Calculations on Ga2GeSe in #122 with DFT-r2SCAN yield an electron effective mass m* of 0.06 m₀.
With DFT-r2SCAN, we obtain for Zr2W4Al3C3 in #15 an EFG tensor eigenvalue Vzz for Zr of 2.43 ×10²¹ V/m², a Zr-site field-gradient asymmetry parameter of 0.89, a magnitude of the Zr quadrupole coupling constant of 10.3 MHz and a highest ν_NQR(Zr) of 2.78 MHz.